Computed values

Within r²SCAN, Ni$_7$Yb$_2$ (No. 166) is found to have a states at the Fermi level of 1.67 per eV per atom.
Ni$_3$YSi (No. 99) was studied in r²SCAN, where its energy of formation equals -0.58 eV/atom.
CrAs$_2$Se$_6$ (No. 146) was studied in rev-vdW-DF2 (remark: doubtful: the average over energy may be far from the value at the Fermi level itself, and can even change the other way), where its spin polarisation near the Fermi level equals 70.91 %.
IrAcH$_4$ (No. 15) was studied in r²SCAN, where its energy of formation equals -0.66 eV/atom.
Ir$_3$Ge (No. 140) was studied in GGA-PBEsol, where its volume equals 14.1 Å³/atom.
anti-CdCl2-type cesium oxide was studied in r2SCAN+rVV10 with HSE06 band edges (remark: only lower bounds), where its p type limit above valence band equals 0.23 eV and its n type limit below conduction band equals -0.64 eV.
C$_4$H$_6$N$_2$O$_4$ (No. 2) was studied in rVV10, where its calculated smallest direct gap equals 2.983 eV.
ZnP$_2$(001) covered by RbBr(100), coincidence cell 2 was studied in r2SCAN+rVV10, where its work of separation equals 0.253 J/m², its shortest distance across equals 2.53 Å and its interface dipole equals -1.54 eV.
Within r2SCAN+rVV10 with HSE06 band edges, a dysprosium dopant on a cadmium site (Dy$_{\mathrm{Cd}}$) in ZnCdTe$_2$ (No. 8) (site 2a: 0 0 0) (remark: further charges may be stable; 4f levels left out) is found to have a transition level above valence band (+1/-1) of 1.81 eV and a transition level below conduction band (+1/-1) of 0.03 eV.
HfSi$_2$ (hafnium disilicide) (No. 180) (in the VSi$_2$ lattice) was studied in r²SCAN, where its lowest optical phonon at the zone centre (negative if imaginary) equals 106.6 cm⁻¹.
Zr$_2$MgSc$_5$ (No. 2) was studied in r²SCAN, where its net moment equals 0.00 μB/atom.
The (11-20) surface of BaNiGe2 (R-3m) (8.1 Å film) was studied in v2-sregTM, where its density of states within about 0.2 eV of the Fermi level equals 0.660 states/eV per atom.
Ti$_2$SrO$_5$ (No. 63) was studied in r²SCAN, where its static permittivity equals 65.8.
Within HSE, MnCr2VO6 (P1) is found to have a calculated least direct gap of 1.93 eV.
Al$_2$Pd (No. 225) (biaxially strained by +2.4% in the (001) plane) was studied in LAK, where its volume equals 17.9 Å³/atom.
Within r²SCAN, a random mixed crystal of Ba$_{0.381}$Pb$_{0.619}$TiO$_3$ (No. 99) is found to have an energy of formation of -2.87 eV/atom.
Within r2SCAN with HSE06 band edges, MoTa in contact with a-HfO$_2$ (remark: a learned potential made the glass; doubtful) is found to have a hole barrier of 4.086 eV.
Within r2SCAN+rVV10, a (101)-oriented surface of CdBaSb$_2$ (No. 139) (terminated by a half layer of Sb over Sb and Cd) is found to have a work function of 3.97 eV.
Within r2SCAN + spin-orbit coupling, vacancy-ordered double perovskite PdCs$_2$I$_6$ (remark: The undoped crystal's own electrons and holes change the coefficient by 10 μV/K or more up to 10²⁰ per cm³ at 300 K, up to 10²⁰ at 600 K and up to 10²¹ at 900 K, and the second set's often at heavier doping and lower temperature too. Those values, of which some even have their sign reversed, hang on the gap, and on giving electrons and holes the same relaxation time. r2SCAN usually makes a gap too narrow. HSE06 gives these bands a gap of 0.40 eV) is found to have a undoped Seebeck coefficient (300 K) of -87 μV/K, a undoped Seebeck coefficient (600 K) of -69 μV/K and a undoped Seebeck coefficient (900 K) of -56 μV/K.
InSc$_2$B$_2$ (No. 65) was studied in r²SCAN, where its resistivity times mean free path along worst axis equals 21.4 ×10⁻¹⁶ Ω m².
BaB$_3$N$_3$F$_2$ (No. 2) was studied in r2SCAN+rVV10, where its energy of formation equals -2.31 eV/atom.
A sodium dopant on a zinc site (Na$_{\mathrm{Zn}}$) in orthorhombic zinc tin nitride (No. 33) was studied in r2SCAN, against HSE06's band edges, where its defect's acceptor level, above the valence-band top equals 0.18 eV and its defect's deepest level, from the nearer band edge equals 0.18 eV.
Within r²SCAN, MoZrMg (No. 129) is found to have a field gradient Vzz (Mg) of 0.22 ×10²¹ V/m², a field gradient's asymmetry (Mg) of 0.00, a quadrupole coupling size (Mg) of 1.03 MHz, a highest NQR line (Mg) of 0.310 MHz, a field gradient Vzz (Zr) of 0.42 ×10²¹ V/m² and a field gradient's asymmetry (Zr) of 0.00.
Within r2SCAN+rVV10 with HSE06 band edges, a tellurium antisite on the cadmium site (Te$_{\mathrm{Cd}}$) in Cd$_4$Te$_3$Se (No. 25) (site 1a: 0 0 0) (remark: further charges may be stable) is found to have a unpaired electrons (charge +2) of 0.00, a unpaired electrons (charge +1) of 1, a unpaired electrons (charge 0) of 0.00 and a unpaired electrons (charge -2) of 0.00.